X2-Lu2SiO5 in C2/c, at 300 K; r2SCAN meta-GGA; frequency below which heat is carried (50%): 47 cm-1; frequency below which heat is carried (90%): 143 cm-1
Fm-3m NaCl (110)/Cmcm InPO4 (112); r²SCAN+rVV10; work of separation: 0.605 J/m²; shortest distance across: 2.19 Å; interface dipole: -1.87 eV